{"compound": "LaMgIO₆", "space_group": "P312", "method": "HSE06", "volume of the unit cell (Z = 1) [Å³]": 121.1}
{"compound": "RbCoNpS₃", "space_group": "P2₁/m", "method": "r²SCAN+rVV10", "unit-cell volume (Z = 2) [Å³]": 310.9, "volume per atom [Å³]": 25.91}
{"compound": "Y₂MgIr₂", "space_group": "Immm", "method": "r2SCAN", "volume of the unit cell (Z = 2) [Å³]": 209.1}
{"compound": "Cu₆SnSb", "space_group": "Pmm2", "method": "PBE", "unit cell volume (Z = 1) [Å³]": 118.7, "volume per atom [Å³]": 14.83}
{"compound": "Ba₄LiAg₃P₄", "space_group": "Imm2", "method": "r2SCAN", "unit cell volume [Å³]": 624.7, "number of formula units Z": 2}
{"compound": "rutile GeO₂", "method": "PET-OMat-S (machine-learned potential)", "unit cell volume [Å³]": 58.56, "number of formula units Z": 2}
{"compound": "HgCl", "space_group": "I4/mmm", "method": "HSE06", "unit-cell volume [Å³]": 245.9, "number of atoms in the cell": 8}
{"compound": "LiPdAl2", "space_group": "Fm-3m", "method": "PET-OMAD-S (machine-learned potential)", "conventional cell volume [Å³]": 221.2, "number of atoms in the cell": 16}
{"compound": "In2GeO2N2", "space_group": "Imma", "method": "r²SCAN+rVV10", "unit cell volume [Å³]": 342.4, "number of formula units Z": 4}
{"compound": "Mg₆Ga₃SiGe₂", "space_group": "C2", "method": "PBEsol", "volume of the conventional unit cell [Å³]": 466.1, "number of formula units Z": 2}
{"compound": "Sc₄O₅", "space_group": "I4/m", "method": "r2SCAN", "unit cell volume [Å³]": 209.2, "number of formula units Z": 2}
{"compound": "SnHfO₃", "space_group": "R3m", "method": "r2SCAN", "unit cell volume (hexagonal axes) [Å³]": 213.3, "number of atoms in the cell": 15, "volume per atom [Å³]": 14.22}
{"compound": "Mg₂SiO₄", "space_group": "R3̄", "method": "r2SCAN", "cell volume V (hexagonal axes, Z = 18) [Å³]": 1567}
{"compound": "TiNi4In3", "space_group": "I4/mmm", "method": "r2SCAN", "conventional cell volume [Å³]": 233.8, "number of formula units Z": 2, "volume per atom [Å³]": 14.61}
{"compound": "Na₃Li₃HgBr₈", "space_group": "R3̄m", "method": "r²SCAN+rVV10", "conventional cell volume (hexagonal axes, 45 atoms) [Å³]": 1099}
{"compound": "TlAgTe", "space_group": "Pnma", "method": "r²SCAN+rVV10", "unit cell volume (12 atoms) [Å³]": 332.3}